Formula	Symmetry	Case	Theory	E$_{bind}$ (single Na interstitial) [eV]	Voltage on addition of one Na atom [V]	Relaxation volume Ω$_{rel}$ of an interstitial sodium atom [Å3]	M$_{tot}$(host cell + one Na atom) − M$_{tot}$(host cell) [Bohr magnetons]
BaMgNa$_2$O$_8$P$_2$	P$\bar{3}$, #147	sodium self-interstitial (Na$_\text{i}$)	r²SCAN	-1.36	-1.36	53.2	0.85